| Crystal | Space group | Theory | Result |
|---|---|---|---|
| FeNi9Li2 | P4/mmm | PET-OMat-S (machine-learned potential) | unit cell volume (Z = 1) 129.9 Å³ |
| HgZnTe2 | P-4m2, no. 115 | WC | unit cell volume 256.9 Å³; number of formula units Z 2; volume per atom 32.11 Å³ |
| CrSi28C3 | I-43m | B3LYP | volume of the conventional unit cell (Z = 2) 1185 Å³ |
| ordered Mg0.25Hg0.75Se | Pc, no. 7 | PET-OMAD-S (machine-learned potential) | cell volume V (16 atoms) 449.6 Å³ |
| Co3Si | Pm-3m, no. 221 | rev-vdW-DF2 | volume of the unit cell 41.32 Å³; number of formula units Z 1 |
| CsNaMg2Sb2 | P-3m1, no. 164 | vdW-DF3-opt2 | cell volume V 190.7 Å³; number of formula units Z 1; volume per atom 31.78 Å³ |
| NaSi | C2/c | r2SCAN | unit cell volume (Z = 16) 757.8 Å³; volume per atom 23.68 Å³ |
| AlBAs2 | P-4m2 | PET-OMat-S (machine-learned potential) | volume of the conventional unit cell 147.8 Å³; number of atoms in the cell 8; volume per atom 18.47 Å³ |
| KLiO | F-43m, no. 216 | HISS | unit cell volume 191.2 Å³; number of atoms in the cell 12 |
| Ba3NiSb2O9 | P63mc | LDA | volume of the conventional unit cell (30 atoms) 399.6 Å³ |
| Y4NiTe3 | Cmmm | r2SCAN+rVV10 | unit cell volume (16 atoms) 442.7 Å³ |
| YCo4Sn6 | I-42m | PBEsol | unit cell volume 405.4 Å³; number of formula units Z 2; volume per atom 18.43 Å³ |